Compound & Space group & Functional & Result \\
\hline
ZrNi4Zn8 & I4/mmm & r2SCAN & Ni quadrupolar coupling magnitude 7.31 MHz; Ni NQR frequency ν_NQR (highest line) 3.89 MHz \\
ordered LaNi₂Sn₁.₅Ge₀.₅ & P-4m2 & r2SCAN & Ge quadrupolar coupling magnitude 40.1 MHz; Ge NQR frequency ν_NQR (highest line) 6.68 MHz \\
MgV₂Pd₉ & P4/mmm & r2SCAN & V quadrupolar coupling magnitude 1.68 MHz; V NQR frequency ν_NQR (highest line) 0.360 MHz \\
CrNi₂Pt₈ & C2/m & r2SCAN & Ni quadrupolar coupling magnitude 18.0 MHz; Ni NQR frequency ν_NQR (highest line) 9.04 MHz \\
In₂Ga₈Al & P4/mmm & r2SCAN & Al quadrupolar coupling magnitude 1.94 MHz; Al NQR frequency ν_NQR (highest line) 0.581 MHz \\
LaZrSb & P4/nmm & r2SCAN+rVV10 & Zr quadrupolar coupling magnitude 9.09 MHz; Zr NQR frequency ν_NQR (highest line) 2.73 MHz; V_zz at the Sb nucleus 1.26 ×10²¹ V/m²; EFG asymmetry parameter η at the Sb site 0.00; Sb quadrupolar coupling magnitude 16.5 MHz; Sb NQR frequency ν_NQR (highest line) 4.95 MHz \\
Bi₂In₂Te₅ & P-3m1 & r2SCAN+rVV10 & In quadrupolar coupling magnitude 70.8 MHz; In NQR frequency ν_NQR (highest line) 11.8 MHz \\
Hf3Ti3CoTe2 & P-62m & r2SCAN & Ti quadrupolar coupling magnitude 14.3 MHz; Ti NQR frequency ν_NQR (highest line) 2.95 MHz; V_zz at the Co nucleus 2.98 ×10²¹ V/m²; EFG asymmetry parameter η at the Co site 0.01; Co quadrupolar coupling magnitude 30.3 MHz; Co NQR frequency ν_NQR (highest line) 6.49 MHz \\
TiNbAs₂ & P-3m1 & r2SCAN & Nb quadrupolar coupling magnitude 59.4 MHz; Nb NQR frequency ν_NQR (highest line) 9.89 MHz; V_zz at the As nucleus -0.45 ×10²¹ V/m²; EFG asymmetry parameter η at the As site 0.02; As quadrupolar coupling magnitude 3.38 MHz; As NQR frequency ν_NQR (highest line) 1.69 MHz \\
MgAlVS₄ & Imma & r2SCAN & Al quadrupolar coupling magnitude 2.65 MHz; Al NQR frequency ν_NQR (highest line) 0.763 MHz; V_zz at the V nucleus -8.77 ×10²¹ V/m²; EFG asymmetry parameter η at the V site 0.27; V quadrupolar coupling magnitude 11.0 MHz; V NQR frequency ν_NQR (highest line) 2.35 MHz \\
EuB₂H₆ & C2/m & r2SCAN & B quadrupolar coupling magnitude 0.895 MHz; B NQR frequency ν_NQR (highest line) 0.463 MHz \\
Ni₂NbGa & P6₃/mmc & r2SCAN & Nb quadrupolar coupling magnitude 64.6 MHz; Nb NQR frequency ν_NQR (highest line) 10.8 MHz; V_zz at the Ga nucleus 11.4 ×10²¹ V/m²; EFG asymmetry parameter η at the Ga site 0.00; Ga quadrupolar coupling magnitude 47.0 MHz; Ga NQR frequency ν_NQR (highest line) 23.5 MHz \\